Computed values

Q: What does r2SCAN+rVV10 give for AgBrCaTe in R-3m?
A: The unit cell volume (hexagonal axes, 24 atoms) is 697.7 Å³.

Q: What does PET-OMat-S (machine-learned potential) give for Co$_6$FeMn in Fm-3m?
A: The unit cell volume (Z = 4) is 352.9 Å³ and the volume per atom is 11.03 Å³.

Q: What does r2SCAN+rVV10 give for Br$_4$CsGeTl in I4mm?
A: The unit cell volume is 503.0 Å³ and the number of atoms in the cell is 14.

Task: estimate the SevenNet-l3i5 (machine-learned potential) result for SnO2 in Fd-3m.
Answer: unit cell volume 739.2 Å³ and number of atoms in the cell 48

Task: estimate the r2SCAN result for H$_9$Rb$_2$Tc in P-62m.
Answer: unit cell volume 492.1 Å³, number of atoms in the cell 36 and volume per atom 13.67 Å³

Task: estimate the HSE06 result for hexagonal SnTi$_3$.
Answer: unit cell volume (8 atoms) 141.0 Å³ and volume per atom 17.63 Å³

Task: estimate the PBEsol result for Se$_3$Sr$_2$Te$_3$ in Cm.
Answer: unit cell volume 440.3 Å³ and number of formula units Z 2

Task: estimate the HISS+SOC result for CdCu$_2$PbS$_2$Se$_2$ in Fmm2.
Answer: unit cell volume (Z = 4) 747.8 Å³

Q: What does MACE-MPA-0 (machine-learned potential) give for SnGeSi2O8 in P3?
A: The unit cell volume is 220.5 Å³ and the number of formula units Z is 1.

Q: What does rVV10 give for B$_3$InN$_4$ in Imm2?
A: The unit cell volume (Z = 2) is 180.6 Å³.

Q: What does r2SCAN give for TaPt5Si in P4/mmm?
A: The unit cell volume is 108.7 Å³ and the number of formula units Z is 1.

Q: What does r2SCAN give for Na$_2$Rb$_2$SeTe in P4mm?
A: The unit cell volume is 205.6 Å³ and the number of formula units Z is 1.